Simulation summary

Sc4SnN2S in P-6m2
functional: r2SCAN+SOC
density of states within about 0.2 eV of the Fermi level: 0.339 states/eV per atom

Hf2SnO in Fdd2, P = 8 GPa
functional: r²SCAN
density of states within about 0.2 eV of the Fermi level: 0.224 states/eV per atom

Pt3Si2 in R-3m
functional: HSE
density of states within about 0.2 eV of the Fermi level: 0.412 states/eV per atom

Hf2Nb2C3 in C2/m
functional: GAM
density of states within about 0.2 eV of the Fermi level: 0.304 states/eV per atom

TiPtPd2 in P4/mmm, on the lattice of HfPtPd2
functional: r²SCAN
remark: doubtful: the average over energy may be far from the value at the Fermi level itself, and can even change the other way
density of states within about 0.2 eV of the Fermi level: 0.433 states/eV per atom
mean Fermi velocity: 2.360 10⁵ m/s

NbPtCu4 in F-43m, +3.6% biaxial strain in the (001) plane, other dimensions held
functional: BLYP
density of states within about 0.2 eV of the Fermi level: 0.614 states/eV per atom

Fe3Ni in R-3m
functional: r2SCAN+rVV10
density of states within about 0.2 eV of the Fermi level: 0.545 states/eV per atom
mean Fermi velocity: 4.690 10⁵ m/s
spin polarisation near the Fermi level: -52.48 %
largest spin moment on one atom: 2.791 μB

TiMnTe4 in P-3m1
functional: DFT-LDA
density of states within about 0.2 eV of the Fermi level: 0.664 states/eV per atom
spin polarisation near the Fermi level: -24.42 %
largest spin moment on one atom: 2.844 μB